Simulation summary

Within r2SCAN, CrB-type yttrium monosilicide (Cmcm, orthorhombic) is found to have a compliance coefficient S11 (0 K) of 7.32 1/TPa, a compliance coefficient S22 (0 K) of 5.28 1/TPa, a compliance coefficient S33 (0 K) of 6.36 1/TPa, a compliance coefficient S12 (0 K) of -1.26 1/TPa, a compliance coefficient S13 (0 K) of -2.46 1/TPa and a compliance coefficient S23 (0 K) of -0.28 1/TPa.

tetragonal Mn2LaGe2 (I4/mmm, tetragonal) was studied in r2SCAN, where its elastic compliance sum S11 + S12 at 0 K equals 6.41 1/TPa, its compliance coefficient S13 (0 K) equals -2.47 1/TPa and its compliance coefficient S33 (0 K) equals 10.0 1/TPa.

orthorhombic CuTiSi (Pnma, orthorhombic) was studied in r2SCAN, where its compliance coefficient S11 (0 K) equals 5.19 1/TPa, its compliance coefficient S22 (0 K) equals 7.59 1/TPa, its compliance coefficient S33 (0 K) equals 5.15 1/TPa, its compliance coefficient S12 (0 K) equals -2.75 1/TPa, its compliance coefficient S13 (0 K) equals -0.06 1/TPa and its compliance coefficient S23 (0 K) equals -2.96 1/TPa.

Within r2SCAN, famatinite Cu3SbS4 is found to have an elastic compliance sum S11 + S12 at 0 K of 12.3 1/TPa, a compliance coefficient S13 (0 K) of -7.80 1/TPa and a compliance coefficient S33 (0 K) of 20.1 1/TPa.